tetragonal BaZnGa2Al (I-4m2, no. 119), +1% uniaxial deformation along [001] by HSE03+SOC -> computed E_gap 0.0 eV
AgCu2NbSe4 (P-42m), Nb on Cu's site by HSE06 hybrid DFT -> E(+1/0) - E_VBM 0.75 eV, E_CBM - E(+1/0) 1.27 eV, E(0/-1) - E_VBM 1.80 eV, E_CBM - E(0/-1) 0.22 eV
BaO(100) (Fm-3m)/SiC(100) (F-43m) junction by r2SCAN+rVV10 with HSE06 band edges -> E_c(film) - E_c(substrate) 2.06 eV
RuB2-type osmium diboride by rVV10 -> effective isotropic shear modulus μ 173 GPa, E_iso 435 GPa, Poisson coefficient ν in the isotropic approximation 0.259, C11 528 GPa, C12 165 GPa, C13 117 GPa; vs lab value: Young's modulus = 410 GPa
monoclinic AgBiCuF6 (C2/c, no. 15) by r2SCAN+U -> Ag 4d orbital occupancy per atom 9.9, occupied Ag 4d band center relative to the valence band maximum -0.82 eV, Bi 6s orbital occupancy per atom 1.9, occupied Bi 6s band center relative to the valence band maximum -8.59 eV, Bi 6p orbital occupancy per atom 0.9, occupied Bi 6p band center relative to the valence band maximum -5.23 eV
tetragonal HfZr2Ga (P4/mmm, no. 123) by r2SCAN meta-GGA -> unscreened Drude ħω_p 4.05 eV, lowest unscreened intraband plasma energy over electric-field directions 3.88 eV, lowest bulk plasmon energy 16.62 eV, localized surface plasmon resonance quality factor −ε_1/ε_2 at 633 nm 0.15, absorptance averaged over the solar spectrum in the opaque limit 38 %, T_lum (film thickness 10 nm) 20 %
tetragonal zinc titanium nitride (ZnTiN2) (I-42d, no. 122) by r2SCAN meta-GGA -> computed E_gap 2.0 eV
hexagonal WRh3 (P63/mmc, no. 194), (10-11) facet, WRh-terminated, with 2 Rh beneath by r2SCAN meta-GGA -> surface energy γ 3.1 J m⁻²
trigonal Sc3Ni2 (P-3m1, no. 164) by r2SCAN meta-GGA -> reflectivity at 450 nm 39 %, reflectivity at 550 nm 45 %, reflectivity at 633 nm 46 %, reflectivity at 650 nm 46 %
orthorhombic Ti3Ir2PdGaAl2 (Amm2, no. 38) by r2SCAN meta-GGA -> ΔH_f -0.9 eV/atom
orthorhombic Y2ZnS4 (Pnma, no. 62) by r2SCAN meta-GGA -> averaged LO-phonon energy E_LO 39 meV
monoclinic Sr2CaAmO6 (P21/c, no. 14) by r2SCAN meta-GGA -> μ_0M 0.23 T